Computed values

crystal; symmetry; system; theory; result
Zr6Co23; Fm-3m; -; PBEsol+DMFT at 600 K with a fixed double counting; "spectral weight on magnetic ions normalised to the total at the poorer edge of the DMFT energy gap, assigned 0 if there is no gap or a broad band sets it 0.00 %; DMFT lasting moment m averaged over the Co sites 0.54 μB"
monoclinic Ni3Pd11Sb2; C2/m; double counting: fixed, bands: r2scan, kelvin: 600; r2SCAN+DMFT at 600 K with a fixed double counting; spectral weight on magnetic ions normalised to the total at the poorer edge of the DMFT energy gap, assigned 0 if there is no gap or a broad band sets it 0.00 %
rhombohedral NbMn4Ga2C3; R-3m; double counting: fixed, bands: r2scan, kelvin: 600; r2SCAN+DMFT at 600 K with a fixed double counting; spectral weight on magnetic ions normalised to the total at the poorer edge of the DMFT energy gap, assigned 0 if there is no gap or a broad band sets it 0.00 %
tetragonal Cr9Te; P4/mmm; double counting: fixed, bands: r2scan, kelvin: 600; r2SCAN+DMFT at 600 K with a fixed double counting; "spectral weight on magnetic ions normalised to the total at the poorer edge of the DMFT energy gap, assigned 0 if there is no gap or a broad band sets it 0.00 %; DMFT lasting moment m averaged over the Cr sites 0.64 μB"
orthorhombic Co2Pd5Pt2Sn; Cmmm; double counting: fixed, bands: r2scan, kelvin: 600; r2SCAN+DMFT at 600 K with a fixed double counting; spectral weight on magnetic ions normalised to the total at the poorer edge of the DMFT energy gap, assigned 0 if there is no gap or a broad band sets it 0.00 %
Nb4Fe4Ge3Si4; I4/mmm; double counting: fixed, kelvin: 600; PBEsol+DMFT at 600 K with a fixed double counting; spectral weight on magnetic ions normalised to the total at the poorer edge of the DMFT energy gap, assigned 0 if there is no gap or a broad band sets it 0.00 %
FeCo7; Fm-3m; -; PBEsol+DMFT at 600 K with a fixed double counting; spectral weight on magnetic ions normalised to the total at the poorer edge of the DMFT energy gap, assigned 0 if there is no gap or a broad band sets it 0.00 %
inverse perovskite Ti3AlN; -; -; r2SCAN+DMFT at 600 K with a fixed double counting; spectral weight on magnetic ions normalised to the total at the poorer edge of the DMFT energy gap, assigned 0 if there is no gap or a broad band sets it 0.00 %
tetragonal TaRh; P4/mmm; -; PBEsol+DMFT at 600 K with a fixed double counting; spectral weight on magnetic ions normalised to the total at the poorer edge of the DMFT energy gap, assigned 0 if there is no gap or a broad band sets it 0.00 %
Ruddlesden-Popper Sr3Cr2O7; I4/mmm; double counting: following, bands: pbesol, kelvin: 600; PBEsol+DMFT at 600 K; spectral weight on magnetic ions normalised to the total at the poorer edge of the DMFT energy gap, assigned 0 if there is no gap or a broad band sets it 0.00 %
tetragonal Sr4V3O10; I4/mmm; double counting: fixed, bands: r2scan, kelvin: 600; r2SCAN+DMFT at 600 K with a fixed double counting; spectral weight on magnetic ions normalised to the total at the poorer edge of the DMFT energy gap, assigned 0 if there is no gap or a broad band sets it 0.00 %
orthorhombic Ca2Co3RuGa3Ge; Pmm2; double counting: fixed, bands: r2scan, kelvin: 600; r2SCAN+DMFT at 600 K with a fixed double counting; spectral weight on magnetic ions normalised to the total at the poorer edge of the DMFT energy gap, assigned 0 if there is no gap or a broad band sets it 0.00 %
L12 MnZn3; Pm-3m; -; r2SCAN+DMFT at 600 K with a fixed double counting; "spectral weight on magnetic ions normalised to the total at the poorer edge of the DMFT energy gap, assigned 0 if there is no gap or a broad band sets it 0.00 %; DMFT lasting moment m averaged over the Mn sites 2.17 μB"
CuV2S4; Fd-3m; j: 0.54, double counting: fixed, kelvin: 600; PBEsol+DMFT at 600 K with J = 0.54 eV and a fixed double counting; spectral weight on magnetic ions normalised to the total at the poorer edge of the DMFT energy gap, assigned 0 if there is no gap or a broad band sets it 0.00 %
cubic perovskite BaMoO3; Pm-3m; double counting: fixed, bands: r2scan, kelvin: 600; r2SCAN+DMFT at 600 K with a fixed double counting; spectral weight on magnetic ions normalised to the total at the poorer edge of the DMFT energy gap, assigned 0 if there is no gap or a broad band sets it 0.00 %
orthorhombic HfWN2; Pnma; u: 3.8, j: 0.53, double counting: following, bands: pbesol, kelvin: 600; PBEsol+DMFT at 600 K with U = 3.8 eV and J = 0.53 eV; spectral weight on magnetic ions normalised to the total at the poorer edge of the DMFT energy gap, assigned 0 if there is no gap or a broad band sets it 0.00 %